First-principles data

| Crystal | Space group | System | Theory | Remark | Result |
|---|---|---|---|---|---|
| K2Rb2OI2 | I4/mmm, tetragonal | V_O defect, Δμ at the growth limit of lowest defect ΔHf | r2SCAN+rVV10 with HSE06 band edges | further charges may be stable | formation energy ΔEf with the Fermi level at the center of the bandgap 0.07 eV |
| Ga4MgYb | P-6m2, hexagonal | - | HSE06 with spin–orbit coupling | - | carrier concentration n = p in the undoped material at room temperature 1.1e+21 per cm³; carrier concentration n = p in the undoped material at 600 K 1.1e+21 per cm³; carrier concentration n = p in the undoped material at 900 K 1.2e+21 per cm³ |
| InAu5Ge | P4/mmm, tetragonal | - | r2SCAN | - | imaginary dielectric function ε2 (interband only) at 0.5 eV 56; imaginary dielectric function ε2 (interband only) at 0.75 eV 31; imaginary dielectric function ε2 (interband only) at 1 eV 21; imaginary dielectric function ε2 (interband only) at 1.25 eV 19; imaginary dielectric function ε2 (interband only) at 1.5 eV 22; imaginary dielectric function ε2 (interband only) at 2 eV 14 |
| LaAs5 | P21/m | - | r2SCAN | - | ΔE_hull 27 meV per atom; E_coh 3.64 eV atom⁻¹; theoretical density 5.83 g/cc |
| ordered Rb0.5K1.5S | Pmc2_1, orthorhombic | - | r2SCAN with spin–orbit coupling | - | hole-band spin splitting 0.00 meV; energy separation of the spin-split conduction bands 0.00 meV |
| W2Si | I4/mcm, tetragonal | - | r2SCAN | - | heat of formation -0.14 eV atom⁻¹ |
| Ti10Si3As3 | P-62m, hexagonal | - | r2SCAN | - | density of states at the Fermi energy 0.67 per eV per atom |
| CsAg2TaTe4 | Ama2 | - | r2SCAN | - | theoretical density 5.78 g/cc; ΔE vs. competing phases -10 meV per atom; E_coh 3.50 eV atom⁻¹ |
| BiBa4Br3 | Cmmm, orthorhombic | - | HSE06 | - | theoretical Eg 0.00 eV |
| RuFe4Si5 | Pmma, orthorhombic | - | PBEsol | - | cell volume per atom 10.7 Å³ per atom |
| TiHfRbN3 | Cmcm, orthorhombic | - | r2SCAN | - | occupation n_4p per Rb atom 5.9; occupied Rb 4p band center relative to the valence band maximum -10.26 eV; occupation n_5d per Hf atom 2.1; occupied Hf 5d band center relative to the valence band maximum -2.87 eV; occupation n_3d per Ti atom 2.3; occupied Ti 3d band center relative to the valence band maximum -2.55 eV |
| TiO2(101) [I4_1/amd] with a MgMoN2(0001) [P6_3/mmc] overlayer | - | - | r2SCAN+rVV10 | - | work of separation per unit area 2.01 J/m²; shortest interatomic distance across the interface 1.94 Å |
| ordered TiGe0.5Si1.5 | C222_1, orthorhombic | - | r2SCAN | - | Tc assuming an effective Coulomb repulsion μ* of 0.10 0.30 K; Tc assuming an effective Coulomb repulsion μ* of 0.16 0.00 K |
| CdSnPb2Te4 | R3m, rhombohedral | R3m ordering, 30% unlike pairs | PET-OMAD-S (machine-learned potential) | - | heat of formation -0.33 eV atom⁻¹ |
| Mg3CaSb2N6 | P1, triclinic | - | HLE17 | - | theoretical minimum vertical band gap 1.986 eV |
| AlZn3Ba2 | Cm, monoclinic | - | r2SCAN | metallic, and in good metals electrons carry most of the heat | Wiedemann–Franz estimate of the electron thermal conductivity in PBEsol at room temperature 8.2 W/m-K; K/μ 3.24; longitudinal wave velocity 2.92 km s⁻¹; shear sound velocity 1.36 km s⁻¹; mean acoustic wave velocity 1.54 km s⁻¹; Debye temperature TD 152 K; κph,min 0.34 W/m-K |
| Sn3Bi4O12 | I4/mmm, tetragonal | - | MACE-MPA-0+D3(BJ) (machine-learned potential) | - | cell volume per atom 13.8 Å³ per atom |
| FeGa2Te4 | P-42m | -1.2% uniaxial strain along [001] | PBEsol | not the ground state | lowest optical phonon frequency at Γ (imaginary shown as negative) 51.14 cm⁻¹ |
| EuB3O6 | C2/c, monoclinic | - | HSE06 | - | clamped-ion dielectric permittivity ε(∞) 3.10; RI 1.76; birefringence magnitude 0.088; R (below Eg) 0.076; electronic polarisability 9.85 Å³ per formula unit |
| Sr8NiAu2 | C2/m | - | r2SCAN | - | log-log slope of magnetic moment versus volume 7.72; bulk modulus under hydrostatic loading 21.3 GPa |
| Sc3CeK3Se8 | R-3m, rhombohedral | - | r2SCAN+rVV10 | - | Vzz at the Sc nucleus 0.37 ×10²¹ V/m²; EFG asymmetry (Sc) 0.88; Sc quadrupolar coupling constant CQ (absolute value) 1.94 MHz; highest ν_NQR(Sc) 0.382 MHz |
| Rb2SiAsP | Ima2 | - | LAK | - | hole conductivity effective mass (directional harmonic mean) 0.883 m₀ |
| Fe2CsS3 | Cmcm, orthorhombic | - | r2SCAN+rVV10 | - | ΔE_hull 0.0 meV per atom; E_coh 4.26 eV atom⁻¹; theoretical density 3.80 g/cc |
| F-43m GaSb(100) on I4/mmm Sr2TiO4(001) | - | - | r2SCAN+rVV10 with HSE06 band edges | - | valence band offset Ev(GaSb) − Ev(Sr2TiO4) 3.42 eV; conduction band offset Ec(GaSb) − Ec(Sr2TiO4) 0.503 eV |